Crystal & Space group & Theory & Result \\
\hline
Ni3As4O8 & P-42_1c, No. 114 & r²SCAN+U & volume of the unit cell (Z = 2) 372.3 Å³ \\
Sb & C2/m & LDA & volume of the unit cell (4 atoms) 117.5 Å³; volume per atom 29.38 Å³ \\
Ti2W10Al3Cu & Fmm2, No. 42 & SevenNet-0 (machine-learned potential) & volume of the unit cell (Z = 4) 989.4 Å³ \\
Ge8SnSi & Cm, No. 8 & r²SCAN & volume of the unit cell 472.2 Å³; number of formula units Z 2 \\
SrMgPCl & P3m1, No. 156 & PET-OMAD-S+D3(BJ) (machine-learned potential) & volume of the unit cell 100.7 Å³; number of formula units Z 1; volume per atom 25.18 Å³ \\
NiO2 & C2/m, No. 12 & r²SCAN+U+rVV10 & volume of the unit cell (Z = 6) 157.0 Å³ \\
Ti2Nb3Ru5 & P4/mmm, No. 123 & HSE & volume of the unit cell (Z = 1) 149.7 Å³ \\
Ir7RhNi2 & P3m1, No. 156 & PET-OMat-S (machine-learned potential) & volume of the unit cell 138.9 Å³; number of atoms in the cell 10 \\
stibnite Sb2S3 & Pnma, No. 62 & r²SCAN+rVV10 & volume of the unit cell 494.6 Å³; number of formula units Z 4; volume per atom 24.73 Å³ \\
Y3Au2Si & P4/mmm, No. 123 & PET-MAD-S 1.6 (machine-learned potential) & volume of the unit cell (6 atoms) 136.6 Å³ \\
Rb2MnAs2 & Ibam, No. 72 & r²SCAN & volume of the unit cell 661.8 Å³; number of atoms in the cell 20 \\
Nb5Ti3N8 & P2/m, No. 10 & GGA-PBEsol & volume of the unit cell 160.9 Å³; number of formula units Z 1 \\
CrFeBe4 & P-3m1 & r²SCAN & volume of the unit cell 108.2 Å³; number of atoms in the cell 12; volume per atom 9.020 Å³ \\
Cs2Hg3I8 & Cm, No. 8 & BEEF-vdW & volume of the unit cell (Z = 2) 1376 Å³ \\
AuScSnTe3 & P2_1/m, No. 11 & r²SCAN+rVV10 & volume of the unit cell (Z = 2) 333.8 Å³ \\
AgNbTe2 & Cm, No. 8 & r²SCAN+rVV10 & volume of the unit cell (16 atoms) 392.2 Å³ \\